In3WO6 (space group P2/m); r²SCAN; crystal density: 6.44 g/cm3; E_compound − E_competing phases: 31 meV atom⁻¹; cohesive energy: 5.06 eV atom⁻¹; density of states at the Fermi energy: 0.03 per eV per atom
CO2 (space group P42/mnm); TPSS; electron effective mass m*: 0.78 m_e
CoNi2Pb (space group P4/mmm); SevenNet-l3i5 (machine-learned potential); c44: 57.94 GPa; Poisson's ratio (Voigt–Reuss–Hill average): 0.330; longitudinal wave speed c_L in a polycrystal: 4.211 km/s; polycrystalline transverse sound velocity: 2.119 km/s; θ_D from the mean sound velocity: 295.7 K
NiC2N4H2 (space group Pnnm); r2SCAN shifted to the HSE06 gap; photon energy at which the direct absorption coefficient reaches 1 μm⁻¹: 4.41 eV; computed blueshift of the absorption onset from the bandgap: 0.47 eV; photon energy at which the direct absorption coefficient reaches 10 μm⁻¹: 4.46 eV; direct optical absorption coefficient α at λ = 589 nm: 0.00 per μm; ideal solar cell efficiency for a 0.5 μm thick absorber with direct absorption only: 0.0 %
Au3Sn2Bi (space group P21/m); HSE; computed E_g: 0.0 eV
NaRuCl6 (space group R-3m); r2SCAN+rVV10 shifted to the HSE06 gap; ordinary refractive index at 589 nm: 2.92; refractive index for 589 nm light polarised parallel to the c-axis: 2.79
Ru2TiGe (space group P4/mmm); r²SCAN; optical dielectric constant (real part, 633 nm): 22; Im(ε) at 633 nm: 23
Re2FePd (space group P-6m2); r²SCAN; magnetization M: 0.0 μB/atom
AgCd2AlTe4 (space group I-42m); G0W0 from r2SCAN, with spin-orbit coupling where it matters, at 300 K; n-type DOS effective mass m_d* at the G₀W₀ level: 0.12 m_e
Tl3Mg2SnCl9 (space group P-3m1); r2SCAN+rVV10; ΔE_f: -1.6 eV atom⁻¹
CaFeB4 (space group Cmmm); r²SCAN; elastic modulus c44: 174 GPa; elastic modulus c55: 186 GPa; elastic modulus c66: 207 GPa
YbFe6Ge6 (space group P6/mmm); r²SCAN; Fermi-level density of states: 0.26 per eV per atom